Within DFT-r2SCAN, Th2Ni17-type Lu2Co17 is found to have a magnetization of 1.42 T and a spin polarization of the density of states at the Fermi level of -65 %. In experiments on it, the saturation magnetisation is 1.24 T (Th2Ni17 type, 298 K).
C10H15Cl2CrO (No. 2) was studied in r2SCAN+rVV10, where its energy above the ground-state hull equals 129 meV per atom, its cohesive energy per atom equals 4.49 eV/atom and its volumetric mass density equals 1.60 g/cm3.
Ca2CeCl8 (No. 12) was studied in r2SCAN+rVV10 shifted to the HSE06 gap, where its refractive index extrapolated to infinite wavelength equals 1.86, its optical permittivity ε_opt equals 3.47, its refractive index at 589 nm equals 1.97, its double refraction at long wavelengths equals 0.103, its double refraction for 589 nm light equals 0.133 and its lowest photon energy with direct absorption coefficient α_dir ≥ 1 μm⁻¹ equals 2.44 eV.
Within SCAN, cotunnite-type MgH2 (remark: doubtful: it includes the strain energy of another functional's geometry) is found to have a ΔE relative to the rutile structure of 92.17 meV per atom.
Within r2SCAN+rVV10, the rhombohedral PdCoO2(01-12)/hexagonal Ru2B3(10-10) interface is found to have an ideal work of separation of 3.10 J/m^2, a shortest nearest-neighbor distance across the interface of 1.44 Å and a Φ(PdCoO2) − Φ(Ru2B3) of -0.0978 eV.
BaIn2Te4 (No. 66) was studied in r2SCAN+rVV10, where its shortest In–Te bond length equals 2.79 Å and its shortest Ba–Te bond length equals 3.59 Å.
Within DFT-r2SCAN, Er(SeO3)F (No. 14) (absolute temperature 600 K) is found to have a frequency at 50% cumulative lattice thermal conductivity of 51 1/cm and a frequency at 90% cumulative lattice thermal conductivity of 227 1/cm.
Within DFT-r2SCAN, NaLi3Pa2Se6 (No. 12) is found to have an energy above the ground-state hull of 42 meV per atom, a cohesive energy per atom of 4.34 eV/atom, a volumetric mass density of 5.60 g/cm3 and a formation energy with SOC of -1.529 eV/atom.
Pb3(AsO4)2 (No. 14) was studied in r2SCAN shifted to the HSE06 gap, where its refractive index extrapolated to infinite wavelength equals 2.06, its optical permittivity ε_opt equals 4.24, its refractive index at 589 nm equals 2.11, its double refraction at long wavelengths equals 0.045, its double refraction for 589 nm light equals 0.049 and its V-number equals 27. When it is measured, the refractive index is 2.14 (at 589 nm).
Within r2SCAN+rVV10, BaZn2Sb2 (No. 62) is found to have an inverse volume compressibility of 47.3 GPa.
Within DFT-r2SCAN, Pd3Au2In2 (R-3m) is found to have a λ_dip (reflectance) of 460 nm and a R at the reflectance dip of 42 %.
Se vacancy in Cd4BeSe5 (I-4) (site 2c at 0 0.5 0.25) was studied in r2SCAN+rVV10 with HSE06 band edges, where its ZPL (h⁺ capture at q = +1) equals 1.36 eV, its average phonon energy ⟨ħω⟩ for hole trapping at a defect of charge +1 equals 11 meV and its classical energy barrier for hole capture by multiphonon emission at charge +1 equals 0.03 eV.